{"compound": "(11-20) AgTi3S6 surface", "space_group": "R-3", "system": "d_slab = 5.8 Å", "method": "DFT (LDA)", "remark": "doubtful: it includes the strain energy of another functional's geometry", "E_surf [J/m²]": 0.8}
{"compound": "VPd2Pt", "space_group": "P4/mmm", "system": "-1.6% biaxial strain in the (100) plane", "method": "rSCAN", "density of states within about 0.2 eV of the Fermi energy [states/eV per atom]": 0.887, "Fermi-surface average of vF [10⁵ m/s]": 2.872, "spin polarization P close to the Fermi level [%]": 71.23, "maximum local spin moment [Bohr magnetons]": 1.641}
{"compound": "Cu2PS4", "space_group": "I-42m", "method": "DFT-PBEsol", "lowest optical-branch frequency at the BZ center (negative for an imaginary mode) [cm-1]": 96.95, "phonon-induced electrical resistivity parallel to the basal plane at 300 K [uOhm cm]": 103.3, "phonon-limited resistivity along the c axis at 300 K [uOhm cm]": 162.7, "λep": 0.567, "electron mean free path (EMFP) at 300 K [nm]": 1.823}
{"compound": "IrPtRbO6", "space_group": "P312", "method": "DFT (r2SCAN)", "average Bader charge of Rb [e]": 0.92, "average Bader charge of Pt [e]": 1.82, "average Bader charge of Ir [e]": 2.24, "average Bader charge of O [e]": -0.83}
{"compound": "ordered Ta0.5Nb2.5Sb", "space_group": "P-4m2", "method": "DFT (r2SCAN)", "nearest-neighbour spacing d(Nb–Nb) [angstrom]": 2.63, "nearest-neighbour Ta–Nb distance [angstrom]": 2.64, "nearest-neighbour Nb–Sb distance [angstrom]": 2.95}
{"compound": "LaPdZn2Al", "space_group": "Imm2", "method": "hybrid DFT (HSE06)", "ΔHf [eV atom⁻¹]": -0.6}
{"compound": "ordered PbZr0.75Ti0.25O3", "space_group": "Cm", "system": "mobile holes (h⁺)", "method": "r2SCAN + spin-orbit coupling", "absolute Seebeck coefficient S(T = 900 K) at doping level N = 1e+18 cm⁻³ [μV/K]": 731, "absolute Seebeck coefficient S(T = 900 K) at doping level N = 1e+19 cm⁻³ [μV/K]": 533, "absolute Seebeck coefficient S(T = 900 K) at doping level N = 1e+20 cm⁻³ [μV/K]": 337, "absolute Seebeck coefficient S(T = 900 K) at doping level N = 1e+21 cm⁻³ [μV/K]": 156}
{"compound": "RhCuF6", "space_group": "R-3", "system": "Rh(3d5/2) photoemission peak", "method": "hybrid DFT (HSE06)", "binding energy EB (E_VBM = 0) [eV]": 306.55}
{"compound": "Bi2Pd9Mg", "space_group": "P4/mmm", "method": "DFT (r2SCAN)", "free-carrier plasma energy without interband screening [eV]": 2.28, "unscreened plasma energy (minimum over polarisation directions) [eV]": 2.23, "−ε′/ε″ (633 nm)": 0.09, "solar absorptance of an opaque sample [%]": 36, "T_vis of a 10 nm film [%]": 13, "width of the hyperbolic region [eV]": 0.00}
{"compound": "C14H20Cl2N2Na2O7S2", "space_group": "C2", "method": "hybrid DFT (HSE06)", "calculated minimum direct band gap [eV]": 4.76, "calculated band gap in the presence of spin-orbit coupling [eV]": 4.73}
{"compound": "Al2CaP2", "space_group": "P6_3/mmc", "method": "DFT (r2SCAN)", "r2SCAN-calculated gap in the absence of spin-orbit effects [eV]": 0.53}
{"compound": "KBe4(BO3)3", "space_group": "P2/c", "method": "DFT (r2SCAN)", "stiffness matrix element C46 [GPa]": 25.0}
{"compound": "ZnO2", "space_group": "I4_1/amd", "method": "TASK", "density of states within about 0.2 eV of the Fermi energy [states/eV per atom]": 0.756}
{"compound": "YLiCsBr5", "space_group": "C2/c", "method": "r2SCAN+rVV10", "electron occupation of the 5p subshell per cesium atom": 6.0, "cesium 5p band centre (filled states only, valence band top at zero) [eV]": -6.12, "electron occupation of the 4d subshell per yttrium atom": 1.7, "electron occupation of the 4p subshell per bromine atom": 5.5, "bromine 4p band centre (filled states only, valence band top at zero) [eV]": -1.01}
{"compound": "MgHg2Se3", "space_group": "Imm2", "system": "Se on Hg's site", "method": "r2SCAN+rVV10 with HSE06 band edges", "remark": "further charges may be stable", "number of unpaired electrons in the +2 charge state": 0.00, "number of unpaired electrons in the +1 charge state": 1, "number of unpaired electrons in the 0 charge state": 0.00}
{"compound": "ordered Ga0.5Al0.5BO3", "space_group": "R-3", "method": "DFT (r2SCAN)", "elastic shear modulus [GPa]": 134, "Young's modulus E [GPa]": 334}
{"compound": "wolframite-type WZnO4", "system": "mobile electrons", "method": "r2SCAN + spin-orbit coupling", "largest ratio of power factor to scattering time at 300 K [×10¹⁰ W/(m K² s)]": 5.4, "largest ratio of power factor to scattering time at 600 K [×10¹⁰ W/(m K² s)]": 15, "largest ratio of power factor to scattering time at 900 K [×10¹⁰ W/(m K² s)]": 21}
{"compound": "SnPt3Rh", "space_group": "Cmcm", "method": "DFT (r2SCAN)", "local magnetic moment on Rh [Bohr magnetons]": 0.38}
{"compound": "SnV2Nb", "space_group": "Ama2", "method": "DFT (r2SCAN)", "mass density [g/cm³]": 7.79}
{"compound": "WSi2 on Si(001), with segregated Ti", "method": "r2SCAN with HSE06 band edges", "remark": "this method failed its lab check", "Schottky barrier Φn [eV]": 0.44, "Schottky barrier Φp [eV]": 0.68}
{"compound": "Zn0.3125Cd0.6875Se/Cd0.3125Mg0.6875S0.4375Se0.5625, strained to InP (001)", "method": "HSE06 + spin-orbit coupling", "electron barrier from Zn0.3125Cd0.6875Se into Cd0.3125Mg0.6875S0.4375Se0.5625 [eV]": 0.664, "hole barrier from Zn0.3125Cd0.6875Se into Cd0.3125Mg0.6875S0.4375Se0.5625 [eV]": 0.738, "calculated bandgap of Zn0.3125Cd0.6875Se [eV]": 1.56, "calculated bandgap of Cd0.3125Mg0.6875S0.4375Se0.5625 [eV]": 2.96}
{"compound": "AlAgNi", "space_group": "Cmcm", "method": "hybrid DFT (HSE06)", "remark": "doubtful: it relaxed to a cell whose proportions differ from the given one's by over 8%", "lowest optical-branch frequency at the BZ center (negative for an imaginary mode) [cm-1]": 68.57}
{"compound": "Mn11ZnO16", "space_group": "C222", "method": "r2SCAN+U", "atomic volume [Å³ per atom]": 11}
{"compound": "Y8P3NS3", "space_group": "R-3m", "method": "DFT (r2SCAN)", "bulk elastic modulus [GPa]": 90}